compound & space group & case & functional & result \\
\hline
GaNi$_2$Sc & Fm$\bar{3}$m & - & HSE06 hybrid DFT & electronic DOS in a window of about ±0.4 eV centered on the Fermi energy 0.456 states/eV per atom \\
SnTi$_4$Sb & P$\bar{3}$m1 & (2,2) superlattice & AM05 & electronic DOS in a window of about ±0.4 eV centered on the Fermi energy 1.088 states/eV per atom \\
ZrScS & P4/nmm & antimony-for-scandium substitution, substituted fraction x = 1/8 & HSE06 hybrid DFT & electronic DOS in a window of about ±0.4 eV centered on the Fermi energy 0.432 states/eV per atom \\
ZnBa & R$\bar{3}$m & - & r2SCAN meta-GGA & electronic DOS in a window of about ±0.4 eV centered on the Fermi energy 0.981 states/eV per atom; polarization-averaged intraband plasma energy 2.645 eV; in-plane Drude plasma frequency 2.937 eV; Drude ħω_p (c-axis component) 1.933 eV; ρ$_{0λ}$ averaged over transport directions 31.74 10⁻¹⁶ Ω m²; bulk resistivity × MFP, basal plane 25.89 10⁻¹⁶ Ω m² \\
PtRuV$_2$ & Pmmm & (2,2) superlattice & SCAN+rVV10 & electronic DOS in a window of about ±0.4 eV centered on the Fermi energy 1.026 states/eV per atom \\
Cr3Ge & Pm-3n & Sn substituting for Ge, 1 in 8 & GGA-PBEsol & electronic DOS in a window of about ±0.4 eV centered on the Fermi energy 0.769 states/eV per atom \\
Ga$_3$RhY$_2$ & P6$_3$/mmc & - & vdW-DF-C09 & electronic DOS in a window of about ±0.4 eV centered on the Fermi energy 0.633 states/eV per atom \\
Sn$_3$CuAu$_3$ & R$\bar{3}$ & - & vdW-DF3-opt1 & electronic DOS in a window of about ±0.4 eV centered on the Fermi energy 0.350 states/eV per atom \\